DFT results

r2SCAN run on antiperovskite La3AlC finished: net spin moment = 0.00 Bohr magnetons per atom
r2SCAN+rVV10 run on MnZn2P2 [Fdd2, No. 43] finished: net spin moment = 0.00 Bohr magnetons per atom